Simulation summary

Sr2YPt4In3 (P-4m2) by r2SCAN => N(EF) including spin-orbit coupling 0.53 per eV per atom
Pnma Bi2S3(100) on I4mm BaSrTi2O6(100) [perovskite (110)] by r2SCAN+rVV10 with HSE06 band edges => band offset VBM(Bi2S3) − VBM(BaSrTi2O6) 1.19 eV
MgSn3Br2Cl6 (C2/m, monoclinic) by r2SCAN+rVV10 => main component Vzz of the EFG tensor at Mg -0.62 ×10²¹ V/m², Mg quadrupolar asymmetry parameter ηQ 0.38, magnitude of the Mg quadrupole coupling constant 2.97 MHz, highest ν_NQR(Mg) 0.867 MHz, main component Vzz of the EFG tensor at Br 17.4 ×10²¹ V/m², Br quadrupolar asymmetry parameter ηQ 0.73
CsBi(SeO4)2 (R-3, rhombohedral) by r2SCAN => vibrational free energy at 50 K 62 meV per atom, vibrational free energy at 100 K 57 meV per atom, vibrational free energy at 200 K 38 meV per atom, vibrational free energy at 600 K -105 meV per atom, vibrational free energy at 1000 K -315 meV per atom
Ba2YFe3O8 (P4/mmm) by r2SCAN+U => E_hull 1 meV per atom, mass density 6.00 g/cc
I-42d CdSiAs2(110) on F-43m CdTe(110) by r2SCAN+rVV10 => ideal work of separation 0.463 J m-2, shortest nearest-neighbor distance across the interface 2.57 Å, interface dipole potential 0.0929 eV
Zr-Ti-Ir compound Zr3Ti2Ir3 (P63/mcm, hexagonal) by r2SCAN => Zr 4d partial density of states at the Fermi level per eV per Zr atom 0.83, Ti 3d partial density of states at the Fermi level per eV per Ti atom 1.04, Ir 5d partial density of states at the Fermi level per eV per Ir atom 0.21
Rb2CaZnAs2 (rubidium calcium zinc arsenide) (Ibam, orthorhombic) by r2SCAN+rVV10 => magnitude of the Ca quadrupole coupling constant 3.38 MHz, highest ν_NQR(Ca) 0.724 MHz, main component Vzz of the EFG tensor at Zn -1.27 ×10²¹ V/m², Zn quadrupolar asymmetry parameter ηQ 0.95, magnitude of the Zn quadrupole coupling constant 3.73 MHz, highest ν_NQR(Zn) 0.996 MHz
Rh-Pt-In compound RhPt3In, thin (001)-oriented layer, ~8 Å slab cut parallel to {110} of the tetragonal parent structure, with Al occupying the outermost In sites by rev-vdW-DF2 => E_vac − EF 5.45 eV
sodium trichloromercurate (NaHgCl3) (Pnma, orthorhombic) by HSE06 => calculated Eg^dir 4.11 eV, calculated Eg^SOC 3.88 eV, calculated lowest direct bandgap including spin-orbit interaction 4.10 eV
Rb4CdSb2 (rubidium cadmium antimonide) (R-3m, rhombohedral) by r2SCAN+rVV10 => in-plane (ab) hole effective mass 2.1 m₀, hole eff. mass (c direction) 18 m₀
Be4PoTe3 (I-42m, tetragonal) by HSE06+D3 => calculated Eg^dir 2.37 eV, calculated Eg^SOC 1.69 eV, mass density 5.98 g/cc